DFT results

Formula	Symmetry	Theory	Result
cubic LaYRhIr intermetallic	No. 216	r2SCAN	ε2^inter(0.5 eV) 91; ε2^inter(0.75 eV) 55; ε2^inter(1 eV) 38; ε2^inter(1.25 eV) 27; ε2^inter(1.5 eV) 20; ε2^inter(2 eV) 15
trigonal Ta3VCr8 intermetallic	No. 156	r2SCAN	ε2^inter(0.5 eV) 84; ε2^inter(0.75 eV) 58; ε2^inter(1 eV) 38; ε2^inter(1.25 eV) 35; ε2^inter(1.5 eV) 37; ε2^inter(2 eV) 40
Sc2CuAl3	R-3m	r2SCAN	ε2^inter(0.5 eV) 67; ε2^inter(0.75 eV) 41; ε2^inter(1 eV) 24; ε2^inter(1.25 eV) 17; ε2^inter(1.5 eV) 23; ε2^inter(2 eV) 15
orthorhombic CaScHf2N4 (calcium scandium hafnium nitride)	No. 74	r2SCAN	ε2^inter(3 eV) 2.5; ε2^inter(5 eV) 4.6
orthorhombic Y2Pt3P (yttrium platinum phosphide)	No. 69	r2SCAN	ε2^inter(3 eV) 11; ε2^inter(5 eV) 7.2
V6CrGe	Amm2	r2SCAN	ε2^inter(0.5 eV) 68; ε2^inter(0.75 eV) 59; ε2^inter(1 eV) 57; ε2^inter(1.25 eV) 46; ε2^inter(1.5 eV) 36; ε2^inter(2 eV) 26
hexagonal Dy5Ge3B	No. 193	r2SCAN	ε2^inter(3 eV) 12; ε2^inter(5 eV) 9.6
MgGa2	Cmmm	r2SCAN	ε2^inter(0.5 eV) 152; ε2^inter(0.75 eV) 113; ε2^inter(1 eV) 78; ε2^inter(1.25 eV) 54; ε2^inter(1.5 eV) 38; ε2^inter(2 eV) 23
Zr2TaMn	P4mm	r2SCAN	ε2^inter(3 eV) 20; ε2^inter(5 eV) 11
tetragonal Pd3Pt2 intermetallic	No. 139	r2SCAN	ε2^inter(0.5 eV) 86; ε2^inter(0.75 eV) 59; ε2^inter(1 eV) 45; ε2^inter(1.25 eV) 37; ε2^inter(1.5 eV) 31; ε2^inter(2 eV) 19
cubic Cu4AgAu intermetallic	No. 216	r2SCAN	ε2^inter(0.5 eV) 98; ε2^inter(0.75 eV) 51; ε2^inter(1 eV) 33; ε2^inter(1.25 eV) 24; ε2^inter(1.5 eV) 14; ε2^inter(2 eV) 15
YZr3	Cmcm	r2SCAN	ε2^inter(0.5 eV) 56; ε2^inter(0.75 eV) 53; ε2^inter(1 eV) 44; ε2^inter(1.25 eV) 33; ε2^inter(1.5 eV) 30; ε2^inter(2 eV) 28
tetragonal PbY5Te4 (lead yttrium telluride)	No. 87	r²SCAN+rVV10	ε2^inter(0.5 eV) 16; ε2^inter(0.75 eV) 4.3; ε2^inter(1 eV) 2.1; ε2^inter(1.25 eV) 2.0; ε2^inter(1.5 eV) 2.9; ε2^inter(2 eV) 8.0
orthorhombic Ta6NbRu5 intermetallic	No. 71	r2SCAN	ε2^inter(0.5 eV) 86; ε2^inter(0.75 eV) 50; ε2^inter(1 eV) 34; ε2^inter(1.25 eV) 31; ε2^inter(1.5 eV) 33; ε2^inter(2 eV) 30
Mg3GaBi2	C2/m	r²SCAN+rVV10	ε2^inter(3 eV) 18; ε2^inter(5 eV) 4.9
monoclinic Y4NSe2S	No. 10	r2SCAN	ε2^inter(0.5 eV) 27; ε2^inter(0.75 eV) 28; ε2^inter(1 eV) 19; ε2^inter(1.25 eV) 15; ε2^inter(1.5 eV) 13; ε2^inter(2 eV) 7.1
Ag5Au	P4/mmm	r2SCAN	ε2^inter(0.5 eV) 33; ε2^inter(0.75 eV) 7.4; ε2^inter(1 eV) 3.2; ε2^inter(1.25 eV) 1.6; ε2^inter(1.5 eV) 0.93; ε2^inter(2 eV) 0.40
Pd3Ag3Au2	Pmmm	r2SCAN	ε2^inter(0.5 eV) 32; ε2^inter(0.75 eV) 21; ε2^inter(1 eV) 20; ε2^inter(1.25 eV) 18; ε2^inter(1.5 eV) 16; ε2^inter(2 eV) 14
Y3Sb2As	P-3m1	r²SCAN+rVV10	ε2^inter(0.5 eV) 3.8; ε2^inter(0.75 eV) 1.7; ε2^inter(1 eV) 8.5; ε2^inter(1.25 eV) 14; ε2^inter(1.5 eV) 12; ε2^inter(2 eV) 12
tetragonal Sr2Ir3PdSb4 (strontium iridium palladium antimonide)	No. 115	r2SCAN	ε2^inter(3 eV) 6.9; ε2^inter(5 eV) 7.5
tetragonal ScZr2Pt9 intermetallic	No. 123	r2SCAN	ε2^inter(3 eV) 32; ε2^inter(5 eV) 9.4
monoclinic Hf4NiCuP2 (hafnium nickel copper phosphide)	No. 6	r2SCAN	ε2^inter(3 eV) 13; ε2^inter(5 eV) 10
trigonal ThPaNi2As2 (thorium protactinium nickel arsenide)	No. 164	r2SCAN	ε2^inter(3 eV) 14; ε2^inter(5 eV) 9.0
ZrAgB	P-3m1	r2SCAN	ε2^inter(3 eV) 10; ε2^inter(5 eV) 6.5